formula; symmetry; method; remark; result
Cd₆S₅Se; P1, triclinic; BLYP+D3; -; "volume of the conventional unit cell (Z = 1) 314.8 Å³; volume per atom 26.23 Å³"
zincblende beryllium monosulfide; F4̄3m, cubic; DFT-r2SCAN; -; volume of the unit cell (Z = 4) 115.4 Å³
Zr3CN2; P-3m1; DFT-PBE; -; "unit cell volume 74.82 Å³; number of atoms in the cell 6"
WAg; Cmme, orthorhombic; DFT-r2SCAN; -; "unit cell volume 132.2 Å³; number of atoms in the cell 8; volume per atom 16.52 Å³"
SnGeSc2Te5; R3m; optB88-vdW; -; cell volume (hexagonal axes, 27 atoms) 855.2 Å³
InGaWO₆; P3̄1c, trigonal; PET-MAD-S 1.6 (machine-learned potential); -; "unit cell volume 204.6 Å³; number of formula units Z 2"
ilmenite-type NaNbO3; R-3; PBEsol+D3(BJ)-ATM; -; unit cell volume (hexagonal axes, 30 atoms) 373.4 Å³
Sc₄PO₄Cl; C2/m, monoclinic; SevenNet-l3i5 (machine-learned potential); -; unit cell volume (Z = 2) 330.9 Å³
Na₃PuO₄; Fmmm, orthorhombic; PET-OMat-S (machine-learned potential); -; unit cell volume (64 atoms) 866.7 Å³
Ce₃U₂O₁₀; Immm, orthorhombic; r2SCAN+U; -; unit cell volume (30 atoms) 410.7 Å³
CuPt-ordered In2PAs; R3m; DFT-PBEsol; -; unit cell volume (hexagonal axes, 12 atoms) 321.5 Å³
YWO4; I41/a; DFT-PBEsol; -; "cell volume V (Z = 4) 291.9 Å³; volume per atom 12.16 Å³"
C₇H₅NO₅; P1̄, triclinic; rVV10; -; volume of the unit cell (36 atoms) 347.1 Å³
Zr₃TiN₄; R3̄m, rhombohedral; r2SCAN+rVV10; -; "unit cell volume (hexagonal axes) 272.6 Å³; number of formula units Z 3"
FeC₆Ge₂N₆; P3̄, trigonal; r2SCAN+rVV10; doubtful: the cell's symmetry or starting geometry may have kept it from a lower structure; "unit cell volume 234.1 Å³; number of atoms in the cell 15; volume per atom 15.61 Å³"
PbSe₂ (lead diselenide); I4/mcm, tetragonal; DFT-r2SCAN; -; cell volume (Z = 4) 327.4 Å³
Sn₂CdTe₃; Fmmm, orthorhombic; DFT-r2SCAN; -; "volume of the conventional unit cell 741.2 Å³; number of atoms in the cell 24"
SiC (carborundum); P2₁, monoclinic; DFT-r2SCAN; -; "unit-cell volume (Z = 20) 422.8 Å³; volume per atom 10.57 Å³"
CdZn₃Se₄; P4̄3m, cubic; DFT-r2SCAN; -; "unit cell volume 193.4 Å³; number of formula units Z 1"
LuTaO₄ (lutetium orthotantalate); P4̄m2, tetragonal; DFT-PBE; -; "cell volume V 67.66 Å³; number of formula units Z 1"
β-RbCrCl₃; -; DFT-r2SCAN; not the ground state; "unit cell volume (Z = 4) 541.1 Å³; volume per atom 27.05 Å³"
Rb₂LiMoF₆; Fm3̄m, cubic; PET-OMat-S (machine-learned potential); -; conventional cell volume (Z = 4) 618.8 Å³
Ti₂ZnBi₃; P4̄m2, tetragonal; DFT-r2SCAN; -; "conventional cell volume 133.5 Å³; number of atoms in the cell 6; volume per atom 22.25 Å³"
Hf2Ag; I4/mmm; DFT-PBEsol; -; "volume of the unit cell 119.0 Å³; number of formula units Z 2"